formula & space group & functional & result \\
\hline
NaLuO₂ & P6₃/mmc & r²SCAN & unit-cell volume (8 atoms) 105.8 Å³ \\
BaSr₂F₆ & I4/mmm & r²SCAN & cell volume V (18 atoms) 312.3 Å³ \\
Ba10Ge7O3 & P-6m2 & r²SCAN & unit cell volume 615.6 Å³; number of formula units Z 1 \\
TaMoN & Cm & r2SCAN+D3(BJ) & volume of the conventional unit cell (6 atoms) 75.08 Å³; volume per atom 12.51 Å³ \\
Ti₆Mo₂Cu₃Ni & I4mm & HSEsol & cell volume (24 atoms) 343.8 Å³; volume per atom 14.32 Å³ \\
RbBaNbO₄ & Pnma & r²SCAN & volume of the conventional unit cell 539.8 Å³; number of formula units Z 4 \\
TiIrO4 & Cmmm & GGA-PBEsol & conventional cell volume 126.1 Å³; number of formula units Z 2 \\
W₆RhNi & Pm3̄ & LDA & unit-cell volume 116.2 Å³; number of formula units Z 1 \\